Calculated properties

orthorhombic GaZrF₇ (Cmme) was studied in HSE06 hybrid DFT, where its theoretical Eg (direct) equals 7.87 eV.